First-principles data

According to r2SCAN, Sr2Mg3Zn4 in Cmce has a real part of the dielectric function at 633 nm of -16 and an absorptive part ε2 of the complex permittivity for 633 nm light of 12. According to r2SCAN, YSc2Al in #123 has a real part of the dielectric function at 633 nm of -8.3 and an absorptive part ε2 of the complex permittivity for 633 nm light of 15.